Computed values

AM05 run on GeHfO2S (P4/mmm, no. 123) finished: unit-cell volume = 82.06 Å³, number of atoms in the cell = 5
HSE12s run on Mn5B2 (C2/c) (remark: doubtful) finished: unit cell volume (28 atoms) = 376.4 Å³
DFT-PBEsol run on Ti6TlInN2 (P4/mmm) finished: cell volume V (Z = 1) = 143.5 Å³
DFT-HSE06 run on TiZnSc2O6 (R-3, no. 148) finished: volume of the conventional unit cell (hexagonal axes, Z = 3) = 337.1 Å³
DFT-r2SCAN run on BiRbF4 (I4_1/amd, no. 141) finished: unit cell volume = 415.2 Å³, number of formula units Z = 4
DFT-HSE06 run on Zn2RaO3 (Immm, no. 71) finished: unit cell volume (12 atoms) = 165.7 Å³
DFT-r2SCAN run on GaMo6Ge (Pm-3, no. 200) finished: unit cell volume (Z = 1) = 120.3 Å³, volume per atom = 15.04 Å³
DFT-r2SCAN run on MoCs2OF5 (I4mm, no. 107) finished: conventional cell volume (18 atoms) = 380.5 Å³